HSE06, as a correction to r²SCAN+rVV10 predicts that a (0001) slab of K2TeO3 (space group #147) (against: Si) (remark: about 0.6 eV more on a face of like energy) has a surface HSE06 ionization potential of 4.65 eV and a depth of the HSE06 conduction band minimum below the vacuum level of -0.09 eV. HSE06, as a correction to r²SCAN+rVV10 predicts that a (21-31) slab of willemite-type Zn2GeO4 (against: CdTe) (remark: about 0.3 eV more on a face of like energy) has a surface HSE06 ionization potential of 8.28 eV and a depth of the HSE06 conduction band minimum below the vacuum level of 4.21 eV.